Simulation summary

r²SCAN+U+rVV10 gives β-TiCl3 a mean-field transition temperature T_MF of 818 K, a θ_CW of -919 K, a width of the magnon spectrum of 396 meV and a largest spin-wave velocity of 180 km/s.